DFT results

Task: estimate the DFT-PBE result for the (10-14) face of ScTiN2 (R-3m).
Answer: barrier to splitting gaseous H2 in PBE 0.63 eV, barrier to splitting adsorbed H2 in PBE 0.71 eV, transition-state energy for splitting H2 in PBE 0.63 eV, adsorption energy of whole H2 in PBE -0.08 eV and energy of H2's fragments side by side in PBE 0.60 eV